Calculated properties

trigonal SrAlSnH in P3m1, trigonal | hybrid DFT (HSE06) | calculated band gap 1.02 eV
tetragonal MgZr12Al3 in P4/mmm, tetragonal | DFT (r2SCAN) | atomic volume 21.3 Å^3/atom
(120)-oriented orthorhombic SnO surface in Pmn2_1, orthorhombic, outermost layer O, subsurface Sn, from the bulk band edges | hybrid DFT (HSE06) | surface IP 5.26 eV; vs experimental value: SnO (P4/nmm): surface ionisation energy = 4.65 eV (film, p-type, measured in air, photoelectron spectroscopy in air)
orthorhombic Fe4Rh3Pt in Pmma, orthorhombic | DFT (r2SCAN) | formation energy from the elements -0.22 eV/atom